Computed values

monoclinic As₂Te₃(001)/tetragonal GeO₂(100) heterojunction / r2SCAN+rVV10 with HSE06 band edges / valence band offset (film relative to the substrate) 3.95 eV / conduction band offset (film relative to the substrate) 0.867 eV
Mg₃CuAg₂In₃ in P6̄2m / r2SCAN / R at λ = 450 nm 79 % / R at λ = 550 nm 76 % / R at λ = 633 nm 74 % / R at λ = 650 nm 73 %
tetragonal Ba₂OTe(001)/triclinic HfZrO₄(001) [baddeleyite (001)] heterojunction / r2SCAN+rVV10 with HSE06 band edges / valence band offset (film relative to the substrate) 2.55 eV / conduction band offset (film relative to the substrate) -0.398 eV
RuAsP in Pmn21 / r2SCAN / ruthenium phonon band centre 217 cm-1 / arsenic phonon band centre 210 cm-1 / phosphorus phonon band centre 346 cm-1
Yb(SeO₃)Cl in Pnma, temperature: 300 K / r2SCAN / phononic part of the thermal conductivity for heat flow along the crystallographic a axis 0.95 W/(m·K) / lattice contribution to the b-axis thermal conductivity 2.6 W/(m·K) / lattice thermal conductivity along [001] 1.7 W/(m·K)
CrRuP in Pnma, at 7.5 GPa / PBEsol+DMFT / largest persistent d-electron local moment in the paramagnet 2.806 Bohr magnetons / highest instantaneous on-site magnetic moment of the d electrons 3.230 Bohr magnetons
GdVO₄ in I4₁/a, (001) surface plane / r2SCAN / surface energy γ 0.82 J/m2
BiMg₂SbO₆ in R3 / r2SCAN / net magnetic moment μ 0.00 μB/atom
KTlMoO₄ in C2/m / HSE06 / calculated minimum direct band gap 4.72 eV
ZrNbCN in P3m1 / PET-OMAD-S (machine-learned potential) / stiffness matrix element C44 123.0 GPa / VRH Poisson's ratio 0.264
Sc₄GaN₃ in P6₃/mmc / r2SCAN / B_0 151 GPa
Y₅As₄P in I4/m / r2SCAN / centroid of the occupied P 3p PDOS (E_F = 0) -2.32 eV
HfZr₅Ti₂ in Immm / r2SCAN / DOS at E_F with SOC 1.07 per eV per atom / atomisation energy per atom including spin-orbit effects 5.34 eV per atom
Na₂TlTiBr₆ in P1 / r2SCAN+U+rVV10 / magnitude of the Ti spin magnetic moment with spin-orbit coupling 0.89 Bohr magnetons / net μ_spin (SOC) 1.00 μB per formula unit
Ca₃AuGa₃Ge₂ in P6̄2m / r2SCAN / real part of the dielectric function at 633 nm 7.7 / imaginary dielectric function ε_2(633 nm) 31
Nb2Al in P42/mnm, at 300 K / r2SCAN / median mean free path of heat carriers 100 nm / median velocity of the phonons responsible for heat conduction 3.4 km/s / median phonon lifetime (heat-carrying modes) 30 ps